Simulation summary

G₀W₀@r2SCAN predicts that Ba2InSbO6 (Fm-3m, No. 225) has a theoretical minimum direct G0W0 band gap without excitonic effects of 3.22 eV.